Calculated properties

Calculations on monoclinic SnFBr [C2/m] (at p = 8 GPa) with HSE yield a theoretical smallest direct gap of 2.763 eV.

With r²SCAN+rVV10, we obtain for the (102) surface of chalcopyrite BeSnAs2 [I-42d] an E_surf of 1.0 J/m^2.

With r²SCAN, we obtain for Na2O2 [P-62m] a ⟨q_Bader⟩(Na) of 0.86 e and a ⟨q_Bader⟩(O) of -0.86 e.

Calculations on monoclinic tantalum selenide Ta₂Se [C2/m] with r²SCAN yield a mean atoms-in-molecules (AIM) basin volume for Ta of 16.4 Å³ and a mean atoms-in-molecules (AIM) basin volume for Se of 22.6 Å³.

Calculations on TiAl(101) on top of Cd₂GeAs₄(100) with r²SCAN+rVV10 (remark: this method failed a lab check: work of separation) yield an interfacial work of separation of 1.83 J/m^2.

Calculations on trigonal SnTaSSe₃ [P3m1] with optB88-vdW (remark: doubtful: it includes the strain energy of another functional's geometry) yield an enthalpy of formation of -0.6 eV/atom.

Calculations on monoclinic barium platinum nitride Ba₈PtN₂ [C2/m] with r²SCAN+rVV10 yield a theoretical band-gap energy (incl. SOC) of 0.00 eV.

With r²SCAN, we obtain for orthorhombic intermetallic La₂InSn [Amm2] a mean atoms-in-molecules (AIM) basin volume for La of 27.6 Å³, a mean atoms-in-molecules (AIM) basin volume for In of 36.3 Å³ and a mean atoms-in-molecules (AIM) basin volume for Sn of 39.2 Å³.

With r²SCAN, we obtain for rhombohedral In₂CdSiO₆ [R3] (+4.5% [0001] uniaxial strain) a mean atomic volume of 11 Å3/atom.

Calculations on monoclinic intermetallic ScMo₅ [C2/m] (biaxially strained by +1.5% in the (001) plane) with vdW-DF3-opt1 yield a density of states within about 0.2 eV of the Fermi energy of 0.680 states/eV per atom, a strain energy of 8.662 meV atom⁻¹ and a half-trace of the in-plane stress tensor (compression negative) of 5.663 GPa.

Calculations on triclinic C₁₀H₁₄F₆N₂O₄V₂ [P1̄] with r²SCAN+rVV10 yield a Vzz at the N nucleus of 1.99 ×10²¹ V/m², an asymmetry parameter η of the N EFG tensor of 0.77, an absolute value of eQV_zz/h at the nitrogen nucleus of 0.984 MHz, a highest NQR transition frequency for N of 0.929 MHz, a Vzz at the V nucleus of 3.92 ×10²¹ V/m² and an asymmetry parameter η of the V EFG tensor of 0.37.

With r²SCAN, we obtain for cubic barium vanadium molybdenum oxide Ba₂VMoO₆ [Fm3̄m] a mean atomic volume of 13 Å3/atom.

Calculations on triclinic C₂₂H₂₂MnN₈O₆S₂ [P1̄] with r²SCAN+rVV10 yield a band-gap shift per unit pressure of -204 meV/GPa, a theoretical change in band gap per unit volumetric strain of 2.34 eV, a theoretical logarithmic volume derivative of the minimum direct bandgap of 2.31 eV, a normalized volume derivative of the magnetic moment, (V/M)(dM/dV) of 0.00 and a hydrostatic bulk modulus of 11.5 GPa.

With r²SCAN, we obtain for orthorhombic niobium indium carbide Nb₃InC [Cmcm] a mean atoms-in-molecules (AIM) basin volume for Nb of 15.8 Å³, a mean atoms-in-molecules (AIM) basin volume for In of 22.9 Å³ and a mean atoms-in-molecules (AIM) basin volume for C of 11.4 Å³.

Calculations on monoclinic Y₆PSe₅ [C2/m] with r²SCAN yield a Drude plasma energy ħΩ_p of 3.40 eV, a r.m.s. Fermi speed of 5.20 ×10⁵ m/s, a ρ0 × λ of 23.5 ×10⁻¹⁶ Ω m², a smallest intraband plasma frequency of 2.84 eV, a largest principal plasma frequency of 3.83 eV and a product of resistivity and electron mean free path along the most favourable axis of 19.1 ×10⁻¹⁶ Ω m².

Calculations on tetragonal silver zinc gallium selenide AgZn₂GaSe₄(101) [I4̄2m] (terminated by a half layer of Ag over Se) with r²SCAN yield an E_surf of 0.5 J/m^2.